| crystal | symmetry | functional | RPA-calculated energy of formation per atom of oxygen [eV] |
|---|---|---|---|
| La2Sr2O5 | Cmcm | derived from the RPA on formation and cohesion (on r²SCAN's orbitals) | -5.91 |